| Formula | Space group | Case | Method | Result |
|---|---|---|---|---|
| Ga5N4P | I-4m2 | +1% biaxial strain in the (001) plane | SevenNet-0 (machine-learned potential) | volume 13.6 A^3/atom |
| monoclinic CH4LiO3P | P21/c | - | r2SCAN+rVV10 | mean Bader charge on lithium atoms 0.90 e; mean Bader charge on hydrogen atoms 0.21 e; mean Bader charge on carbon atoms -0.77 e; mean Bader charge on phosphorus atoms 3.68 e; mean Bader charge on oxygen atoms -1.56 e |
| tetragonal CuAu | I41/amd | - | r2SCAN | theoretical band gap with SOC 0.00 eV |
| orthorhombic K2AgZnBr5 | Cmc21 | - | r2SCAN+rVV10 shifted to the HSE06 gap | long-wavelength refractive index 1.82; ε_inf 3.32; refractive index at a wavelength of 589 nm 1.86; long-wavelength birefringence 0.015; refractive-index anisotropy at 589 nm 0.016; Abbe coefficient 30 |